1. YGaTe3 (Cmc21): rVV10 volume of the unit cell (Z = 4) 696.6 Å³, volume per atom 34.83 Å³
2. Ta3O6N (Cm, no. 8): DFT (r2SCAN) volume of the unit cell (Z = 6) 825.0 Å³
3. BaTiNb2O8 (C2/m, no. 12): DFT (r2SCAN) volume of the unit cell (Z = 2) 398.6 Å³, volume per atom 16.61 Å³
4. Sc2Te3 (Fddd, no. 70): r2SCAN+rVV10 volume of the unit cell (80 atoms) 2376 Å³